First-principles data

Within PBE, CaSc4Si3 in Cmcm is found to have a net magnetic moment of 0.00 μB/formula unit.
Within r2SCAN, orthorhombic Al<sub>20</sub>Ga<sub>3</sub>Nb<sub>5</sub>Ti<sub>2</sub> in Cmmm, #65 is found to have a total spin moment of 0.00 μB/formula unit.
Within PBEsol, tetragonal AlMgRb<sub>2</sub>Ge<sub>2</sub> in P-4m2, #115 is found to have a total magnetic moment per formula unit of 0.00 μB.
hexagonal ZrLaGe<sub>3</sub> in P6<sub>3</sub>/mmc, #194 was studied in r2SCAN, where its total magnetic moment equals 0.00 μB per formula unit.
Within r2SCAN+rVV10, CuAu-type GaInP<sub>2</sub> is found to have a net magnetic moment of 0.00 μB/formula unit.
trigonal CoSr<sub>2</sub>BaSi<sub>2</sub>O<sub>8</sub> in P-3m1, #164 was studied in r2SCAN+rVV10 (remark: another spin order may be lower), where its magnetic moment per formula unit equals 3.00 μB.
orthorhombic IrPTe in Pbca, #61 was studied in HSE06+D3, where its net magnetic moment equals 0.00 μB/formula unit.
tetragonal Nb<sub>2</sub>MgN<sub>4</sub> in P4<sub>1</sub>2<sub>1</sub>2, #92 was studied in r2SCAN, where its magnetic moment equals 0.00 μB/formula unit.
Within r2SCAN, triclinic CaVO<sub>5</sub>S in P-1, #2 is found to have a magnetic moment of 0.00 μB/formula unit.
Within r2SCAN+U, monoclinic V<sub>5</sub>O<sub>12</sub> in P2<sub>1</sub>/c, #14 (remark: the magnetic order is undecided) is found to have a net moment per formula unit of 1.00 μB.
Within r2SCAN, orthorhombic Ti<sub>2</sub>AlO<sub>5</sub> in Cmcm, #63 is found to have a magnetic moment of 1.00 μB/formula unit.
tetragonal Ti<sub>8</sub>N<sub>5</sub> in P-4m2, #115 was studied in r2SCAN, where its total magnetic moment equals 0.00 μB/formula unit.